Simulation summary

* B3 AlP: GW (G0W0 from LDA) calculated band gap 2.40 eV; vs experimental value: band gap = 2.43 eV (zincblende, 300 K, indirect)
* PdLi2Te (space group Fm-3m): r²SCAN+rVV10 calculated band gap 0.00 eV
* Na2SiN2 (space group Ibam): DD-r²SCANH calculated band gap 4.89 eV
* rock-salt ZrC (space group Fm-3m), +3% biaxial strain in the (001) plane: GGA-PBEsol calculated band gap 0.00 eV
* MnCa2TeO6 (space group P2_1/c): HSE calculated band gap 3.18 eV
* MoO2 (space group Pnma): r²SCAN+U calculated band gap 0.68 eV
* HfTlCsO3 (space group I4mm): HSE calculated band gap 3.68 eV
* Ta3Pb2CsO10 (space group P4/mmm): HSE calculated band gap 3.19 eV
* ZnTe, at 4 GPa: GW (G0W0 from PBE) calculated band gap 2.65 eV; vs experimental value: ZnTe (F-43m) at ambient pressure: band gap = 2.26 eV (298 K)
* SnPbBr4 (space group Pmn2_1): HSE calculated band gap 3.55 eV
* AgLi4SbS4 (space group P2_1/m): HSE calculated band gap 0.70 eV
* SnGeSTe (space group R3m): LDA calculated band gap 0.38 eV
* InBN2 (space group P-4m2): GW (G0W0 from PBE) calculated band gap 1.63 eV
* Sn (space group Cmce): GGA-PBEsol calculated band gap 0.00 eV; vs experimental value: Sn (α, Fd-3m): band gap = 0.0 eV (0 K)
* PbMg4Ge (space group P4/mmm): LDA calculated band gap 0.00 eV
* strontianite (SrCO3) (space group Pnma): DD-r²SCANH with spin-orbit coupling calculated band gap 8.88 eV